Calculated properties

With r2SCAN+rVV10 shifted to the HSE06 gap, we obtain for S2O6I2F2 in #19 a refractive index n_a at 589 nm of 1.92, a real part of the refractive index for E ∥ b at 589 nm of 1.87 and a refractive index along the c axis at 589 nm of 2.02.
Calculations on electrons in Ga8SbAs7 in F-43m with HSE06 + spin-orbit coupling yield a S at carrier concentration 1e+18 cm⁻³ and T = 900 K of -310 μV K⁻¹, a S at carrier concentration 1e+19 cm⁻³ and T = 900 K of -157 μV K⁻¹ and a S at carrier concentration 1e+20 cm⁻³ and T = 900 K of -134 μV K⁻¹.
With r2SCAN+rVV10, we obtain for K4CuAgAs2 in #12 a CBM effective mass of 0.43 m0.
Calculations on Ca4YO(BO3)3 (yttrium calcium oxoborate) in #8 with DFT-r2SCAN yield a u_rms(Ca) along a at 298 K of 0.086 angstrom, an rms displacement of Ca along the b axis at 298 K of 0.104 angstrom, an rms displacement of Ca along c at 298 K of 0.083 angstrom, a u_rms(Y) along a at 298 K of 0.070 angstrom, an rms displacement of Y along the b axis at 298 K of 0.094 angstrom and an rms displacement of Y along c at 298 K of 0.065 angstrom.
Calculations on ScBiO3 in #9 (-1.5% equibiaxial strain in (100)) with DFT-PBEsol yield a min. optical phonon freq. at Γ (imag. as negative) of 20.42 1/cm, a mean high-frequency relative permittivity of 6.101 and a static refractive index n(0) averaged over directions of 2.470.
Calculations on La2IrZnIn in #11 with DFT-r2SCAN yield a number of electrons in occupied 3d states per Zn atom of 9.9, an occupied Zn 3d band center relative to the Fermi level of -7.23 eV, a number of electrons in occupied 5s states per In atom of 1.3, an occupied In 5s band center relative to the Fermi level of -5.40 eV, a number of electrons in occupied 5p states per In atom of 2.6 and an occupied In 5p band center relative to the Fermi level of -1.55 eV.
Calculations on amorphous Si25Sb10As7Se58 with r2SCAN with HSE06's shift (remark: a learned potential made the glass; this method failed a lab check: Tauc gap, between like materials) yield a theoretical Tauc-plot optical bandgap of 1.817 eV.
Calculations on MgBeTi2V2O8 in #20 (gap: own, wavelength: 589, thickness: 30) with r2SCAN+U with independent particles and r2SCAN+U's gap yield a difference in optical absorption threshold between polarizations of 0.03 eV, an α at λ = 589 nm of 41.48 per μm, a theoretical maximum solar cell efficiency for a film 30 nm thick of 18.1 % and an ion-clamped dielectric constant within the independent-particle approximation (IPA) of 7.11.